DFT results

CoInSe$_3$Zr (space group Cmcm)
functional: r2SCAN
largest spin-wave velocity: 17 km s⁻¹